[r2SCAN+rVV10 with HSE06 band edges] gamma-gallium monoselenide (R3m, No. 160), point defect V(Ga), 3a (0, 0, 0.1) (remark: further charges may be stable): unpaired electrons (charge -1) = 0.00, unpaired electrons (charge -2) = 1, unpaired electrons (charge -3) = 0.00
[B3LYP] Pb3Bi(PO4)3 (Cc, No. 9): lattice constant a = 10.628 Å, lattice constant b = 15.005 Å, lattice constant c = 9.186 Å, cell angle β = 125.29 degrees
[r2SCAN+U+rVV10] cesium lithium iron chloride (CsLiFeCl4) (P-1, No. 2): electron density of states mass = 13 m_e, effective density of conduction states at 300 K = 1.2e+21 per cm³, distance to the next conduction band of its spin = 0.01 eV, hole density of states mass = 15 m_e, effective density of valence states at 300 K = 1.5e+21 per cm³, distance to the next valence band of its spin = 0.10 eV
[r2SCAN] palladium tin germanide (Pd7SnGe2) (I4/mmm, No. 139): interband ε2 (0.5 eV) = 78, interband ε2 (0.75 eV) = 33, interband ε2 (1 eV) = 21, interband ε2 (1.25 eV) = 24, interband ε2 (1.5 eV) = 22, interband ε2 (2 eV) = 19
[r2SCAN+SOC] zinc indium tin oxide (ZnIn2SnO6) (R3, No. 146), p-type carriers: Seebeck coefficient at 900 K (doping 1e+18 per cm³) = 895 μV/K, Seebeck coefficient at 900 K (doping 1e+19 per cm³) = 697 μV/K, Seebeck coefficient at 900 K (doping 1e+20 per cm³) = 499 μV/K, Seebeck coefficient at 900 K (doping 1e+21 per cm³) = 301 μV/K
[r2SCAN with HSE06's shift] a-Te-S-Ge (35 at.% S and 18 at.% Ge, balance Te) (remark: a learned potential made the glass; this method failed a lab check: Tauc gap, between like materials): computed Tauc gap = 0.870 eV
[MACE-MPA-0 (machine-learned potential)] PtAgNi2Al4 (Amm2): lowest optical phonon at the zone centre (negative if imaginary) = 65.26 cm⁻¹
[r2SCAN+rVV10] Sr3Rh4Bi4 (I-43m): field gradient Vzz (Sr) = -11.2 ×10²¹ V/m², field gradient's asymmetry (Sr) = 0.00, quadrupole coupling size (Sr) = 82.5 MHz, highest NQR line (Sr) = 13.8 MHz, field gradient Vzz (Rh) = -0.84 ×10²¹ V/m², field gradient's asymmetry (Rh) = 0.00